With r2SCAN, harmonic, we obtain for Li3UN3 [No. 107] a lowest zone-center optical phonon frequency from r2SCAN (imaginary modes shown as negative) of 71 cm⁻¹, a highest optical phonon frequency at the Gamma point calculated with r2SCAN without LO/TO splitting of 749 cm⁻¹, a lowest cell-doubling phonon frequency (r2SCAN, negative if imaginary) of -237 cm⁻¹, a r2SCAN most negative phonon frequency (0 if no imaginary modes) of -237 cm⁻¹ and a phonon cutoff frequency from r2SCAN of 842 cm⁻¹.